DFT results

1. RbNiO2 (space group C2/m, No. 12): r²SCAN+U shear modulus 16 GPa, Young's modulus 43 GPa
2. Ba3TaAs3O (space group Pnma): r²SCAN+rVV10 shear modulus 17.0 GPa, Young's modulus 45.0 GPa, Poisson ratio 0.32, density 5.47 g/cm³, hydrostatic bulk modulus 41.7 GPa, universal anisotropy index 1.5
3. ScIn4S7 (space group C2/m, No. 12): r²SCAN+rVV10 shear modulus 29 GPa, Young's modulus 74 GPa
4. Zr3Pd2Al7 (space group R-3m, No. 166): r2SCAN meta-GGA shear modulus 89.2 GPa, Young's modulus 219 GPa, Poisson ratio 0.23, density 5.53 g/cm³, hydrostatic bulk modulus 133 GPa, universal anisotropy index 0.03
5. Mn(BH4)2 (space group I41/acd): r2SCAN meta-GGA shear modulus 12.8 GPa, Young's modulus 33.6 GPa, Poisson ratio 0.31, density 1.57 g/cm³, hydrostatic bulk modulus 28.7 GPa, universal anisotropy index 0.82
6. CaLaRh2Al (space group Imm2, No. 44): r2SCAN meta-GGA shear modulus 30.0 GPa, Young's modulus 80.3 GPa, Poisson ratio 0.34, density 6.38 g/cm³, hydrostatic bulk modulus 81.8 GPa, universal anisotropy index 0.50
7. Sc3BiAs (space group Pnma, No. 62): r2SCAN meta-GGA shear modulus 47 GPa, Young's modulus 118 GPa